Calculated properties

Formula	Symmetry	Functional	Remark	Result
Cr2 K3 P3 S12	P21/c	rVV10	it relaxed far from the starting structure	unit cell volume (Z = 4) 2046 Å³
Au1 Br1 Ca2 O2	R-3m	r2SCAN meta-GGA	-	unit cell volume (hexagonal axes, Z = 3) 356.9 Å³; volume per atom 19.83 Å³
LiSbTe2	P-3m1	r2SCAN+rVV10	-	unit cell volume (4 atoms) 112.8 Å³
Li5CoIr3	P-62m	r2SCAN meta-GGA	-	unit cell volume 106.6 Å³; number of atoms in the cell 9
Au2 Ba3	R-3c	r2SCAN meta-GGA	-	unit cell volume (hexagonal axes, 30 atoms) 1327 Å³; volume per atom 44.23 Å³
In5 Lu1 Ru1	P4/mmm	SCAN	-	unit cell volume 154.2 Å³; number of formula units Z 1; volume per atom 22.02 Å³
Cs2 Li2 O4 Ti1	P-1	HSE06 hybrid DFT	-	unit cell volume 311.0 Å³; number of atoms in the cell 18; volume per atom 17.28 Å³
cubic BiAlO3	-	MACE-MPA-0+D3(BJ) (machine-learned potential)	-	unit cell volume (5 atoms) 54.04 Å³
Al8 Pt4 Ru1 W1	C2/m	DFT (PBEsol)	-	unit cell volume 428.0 Å³; number of atoms in the cell 28
Al3 Fe2 Ir1	P4/mmm	HSE06 hybrid DFT	doubtful	unit cell volume 78.96 Å³; number of atoms in the cell 6
ordered In0.25Ga0.75P0.75As0.25	Cm	GFN1-xTB (tight binding)	-	unit cell volume (16 atoms) 373.4 Å³
Ba2 S1 Te1	R-3m	AM05	-	unit cell volume (hexagonal axes) 447.3 Å³; number of formula units Z 3; volume per atom 37.27 Å³